First-principles data

Within optB86b-vdW, TiNbMo in Imma is found to have a mean density of states in a window of roughly ±0.2 eV centred on E_F of 1.136 states/eV per atom.

MoTi2Hf in Immm, orthorhombic was studied in r²SCAN, where its mean imaginary part of the interband dielectric function from 800 to 2500 nm equals 40.

Within BEEF-vdW, GaPd2Mg2 in Immm, orthorhombic is found to have a lowest optical-branch frequency at the BZ center (negative for an imaginary mode) of 65.15 cm^-1.

Within r2SCAN+rVV10, Zr2BaSe4 in Cmcm, orthorhombic is found to have a barium 5d density of states at the Fermi energy per eV per barium atom of 0.057, a zirconium 4d density of states at the Fermi energy per eV per zirconium atom of 1.10 and a selenium 4p density of states at the Fermi energy per eV per selenium atom of 0.071.

Ga2Al3 in R-3m was studied in r²SCAN, where its average volume of gallium atoms by Bader partitioning equals 18.4 Å3 and its average volume of aluminum atoms by Bader partitioning equals 15.1 Å3.

Within r²SCAN, Al3CuY8 in P63mc, hexagonal is found to have a formation energy per atom of -0.3 eV atom⁻¹.

Within r2SCAN+U, Li4Fe3Nb2V3O16 in P1 is found to have an average volume of lithium atoms by Bader partitioning of 3.0 Å3, an average volume of iron atoms by Bader partitioning of 7.7 Å3, an average volume of niobium atoms by Bader partitioning of 9.2 Å3, an average volume of vanadium atoms by Bader partitioning of 7.8 Å3 and an average volume of oxygen atoms by Bader partitioning of 13.4 Å3.

InZr3N in Pmmm, orthorhombic was studied in PET-OMAD-S (machine-learned potential), where its G_Hill equals 46.48 GPa, its Young's modulus (Voigt–Reuss–Hill average) equals 122.6 GPa, its Poisson's ratio (Hill) equals 0.319, its v_L (polycrystal) equals 4.886 km s⁻¹, its transverse wave speed c_T in a polycrystalline solid equals 2.518 km s⁻¹ and its elastic Debye temperature θ_D equals 318.9 K.

Within r2SCAN with spin–orbit coupling, CB electrons in C8H6CdClN3O3S in P21, monoclinic (remark: The electrons are so heavy that they may hop rather than move in bands, which the calculation assumes) is found to have a S (300 K, doping 1e+18 cm⁻³) of -765 μV/K, a S (300 K, doping 1e+19 cm⁻³) of -566 μV/K, a S (300 K, doping 1e+20 cm⁻³) of -368 μV/K and a S (300 K, doping 1e+21 cm⁻³) of -164 μV/K.

NaNCO in R3m, rhombohedral (under an applied pressure of 7.5 GPa) was studied in GGA-PBEsol, where its average electron effective mass equals 0.61 m_e.

Within r²SCAN, Pt2SrAs2 in I4/mmm, tetragonal (remark: doubtful) is found to have a Drude plasma energy ħω_p along the c axis of 4.075 eV.

Within r2SCAN+rVV10, C16H13Cl2N3S in C2/c, monoclinic is found to have an E_hull of 286 meV atom⁻¹, a crystal binding energy relative to isolated atoms of 4.99 eV atom⁻¹ and a crystallographic density D_x of 1.56 g/cm^3.

Within r²SCAN, Ba4Nb3O10 in I4/mmm (remark: metallic, and in good metals electrons carry most of the heat) is found to have an electronic thermal conductivity from the Wiedemann–Franz law at room temperature of 36 W/m·K, a B/G of 2.02, a P-wave velocity V_P of 6.14 km s⁻¹, a shear wave velocity of 3.35 km s⁻¹, an average elastic wave velocity v_m of 3.74 km s⁻¹, a Debye temperature T_D of 454 K and a minimal lattice thermal conductivity (k_min) of 1.2 W/m·K.

In3Sc2N5 in Imm2, orthorhombic was studied in GGA-PBEsol, where its lowest optical-branch frequency at the BZ center (negative for an imaginary mode) equals 77.28 cm^-1.

ScRu3Ga2 in P-3m1 was studied in r²SCAN, where its Sc-site V_zz equals 0.44 ×10²¹ V/m², its (V_xx − V_yy)/V_zz at the Sc site equals 0.00, its magnitude of the Sc quadrupole coupling constant equals 2.36 MHz, its highest Sc NQR frequency equals 0.505 MHz and its Ga-site V_zz equals -0.01 ×10²¹ V/m².

palladinite (palladium(II) oxide) was studied in r²SCAN, where its solar absorptance α_s (opaque) equals 63 %, its daylight transmission at 10 nm thickness equals 33 %, its energy width ΔE of the hyperbolic window equals 0.00 eV and its mean imaginary part of the interband dielectric function from 800 to 2500 nm equals 1.8.

Within r²SCAN, RhCa3Si3 in Cmcm, orthorhombic is found to have a volume-normalised absorption cross-section of a small spherical particle in water over 400–700 nm of 19 μm²/μm³ and a volume-normalised absorption cross-section of a small spherical particle in water over 700–1350 nm of 5.4 μm²/μm³.

Cd(N2H5)2(SO4)2 in P-1 was studied in r2SCAN+rVV10, where its ∂E_g/∂p equals 64.9 meV/GPa, its calculated band-gap deformation potential dE_g/d ln V equals -2.59 eV, its calculated direct-gap volume deformation potential a_V equals -4.33 eV and its B equals 39.9 GPa.

Within r²SCAN, Sc3Cu3Sb4 in I-43d is found to have an incompressibility of 87 GPa.

Within r²SCAN, Cu2MgBa2 in P4/mbm, tetragonal is found to have a formation energy per atom of 0.0 eV atom⁻¹.

Within r2SCAN+U shifted to the HSE06 gap, FeSrSbO5 in C2/c, monoclinic is found to have a long-wavelength refractive index of 1.89, a high-frequency relative permittivity of 3.58, an index of refraction at 589 nm of 1.94, a long-wavelength birefringence of 0.074, a Δn at 589 nm of 0.083 and an Abbe's number of 27.

Ta vacancy in TaRuSb in F-43m was studied in r2SCAN with HSE06 band edges, where its E(+/0) - E_VBM equals 0.74 eV, its donor ionization energy (+/0) equals 0.56 eV, its acceptor ionization energy (0/−) equals 0.74 eV, its E_CBM - E(0/−) equals 0.55 eV, its E(−/2−) - E_VBM equals 0.74 eV and its E_CBM - E(−/2−) equals 0.55 eV.

Ni4ZrHf2Ge4 in Immm, orthorhombic was studied in r²SCAN, where its average volume of hafnium atoms by Bader partitioning equals 13.4 Å3, its average volume of zirconium atoms by Bader partitioning equals 14.5 Å3, its average volume of nickel atoms by Bader partitioning equals 12.9 Å3 and its average volume of germanium atoms by Bader partitioning equals 17.4 Å3.

Within r²SCAN, TiAlGe in Cmcm is found to have a Ti-site V_zz of -2.76 ×10²¹ V/m², a (V_xx − V_yy)/V_zz at the Ti site of 0.73, a magnitude of the Ti quadrupole coupling constant of 16.5 MHz, a highest Ti NQR frequency of 3.33 MHz, an Al-site V_zz of 0.88 ×10²¹ V/m² and a (V_xx − V_yy)/V_zz at the Al site of 0.22.